Computed values

| compound | symmetry | functional | elastic constant (C11) [GPa] | elastic constant (C12) [GPa] | elastic constant (C13) [GPa] | elastic constant (C33) [GPa] | elastic constant (C44) [GPa] | elastic constant (C66) [GPa] |
|---|---|---|---|---|---|---|---|---|
| ZrNbO4 | I4_1md | r²SCAN | 431 | 51.8 | 163 | 403 | 82.6 | 31.9 |